compound; space group; case; theory; remark; surface energy σ [J/m^2]
CuBe2GaS4; I-42m; (102) surface, ending in 2 S over CuBe2GaS2; r2SCAN; -; 0.62
MoNbW₄; Cmm2; (010) surface plane, film thickness 13.4 Å; HSE06; doubtful: it includes the strain energy of another functional's geometry; 3.47